DFT results

[r2SCAN meta-GGA] CuMnGaSe3 (space group Cc): unit cell volume (24 atoms) = 547.9 Å³, volume per atom = 22.83 Å³
[rVV10] C4H5N3O2 (space group P1): volume of the conventional unit cell (Z = 1) = 129.7 Å³
[HSE06 hybrid DFT] Sc2Co3Ga (space group R-3m): conventional cell volume (hexagonal axes) = 249.4 Å³, number of atoms in the cell = 18, volume per atom = 13.86 Å³
[r2SCAN meta-GGA] BaTi2SnO6 (space group P4mm): conventional cell volume = 139.3 Å³, number of formula units Z = 1
[DFT (PBEsol)] BN (space group R3m): cell volume (hexagonal axes, Z = 15) = 175.9 Å³
[DFT-LDA] SiGe (space group Pmc21): volume of the conventional unit cell = 247.3 Å³, number of formula units Z = 6, volume per atom = 20.60 Å³
[vdW-DF2] rock-salt PbSe: unit-cell volume = 268.8 Å³, number of atoms in the cell = 8
[r2SCAN meta-GGA] rock-salt YS (space group Fm-3m): cell volume = 168.7 Å³, number of formula units Z = 4, volume per atom = 21.09 Å³
[r2SCAN meta-GGA] Ca3Th2HfP6 (space group C2/m): volume of the unit cell = 580.1 Å³, number of formula units Z = 2
[r2SCAN+U+rVV10] Rb2VBr4 (space group I4/mmm): cell volume V = 463.4 Å³, number of atoms in the cell = 14
[r2SCAN meta-GGA] Sc(TeO3)Cl (space group Pnma): unit cell volume (24 atoms) = 415.9 Å³
[MACE-MPA-0 (machine-learned potential)] CsBeAs (space group P-6m2): unit cell volume (3 atoms) = 81.08 Å³
[DFT (PBEsol)] YLuGe2O7 (space group C2): unit cell volume = 303.8 Å³, number of atoms in the cell = 22, volume per atom = 13.81 Å³
[DFT (PBEsol)] Ta3VSe16I2 (space group F222): conventional cell volume (88 atoms) = 2248 Å³
[r2SCAN meta-GGA] Ag2InF5 (space group Pnma): unit cell volume = 426.9 Å³, number of formula units Z = 4, volume per atom = 13.34 Å³
[r2SCAN meta-GGA] Cr2V3N3 (space group I4/mmm): unit-cell volume (16 atoms) = 157.1 Å³, volume per atom = 9.820 Å³